Calculated properties

compound & symmetry & system & theory & remark & result \\
\hline
cubic Ba₃BiO & Pm3̄m, No. 221 & (111) in-plane biaxial strain of +2%, no out-of-plane cell relaxation & MN12-SX & - & DOS within ~0.2 eV of EF 0.554 states/eV per atom \\
Ba4Nb4O11 & P4/mmm & - & r2SCAN & metallic, and in good metals electrons carry most of the heat & Pugh ratio (K/G) 1.82; speed of sound (longitudinal) 6.51 km s⁻¹; transverse elastic wave velocity vt 3.66 km s⁻¹; average elastic wave velocity vm 4.08 km s⁻¹; Debye temperature 498 K; κph,min 1.3 W/(m K) \\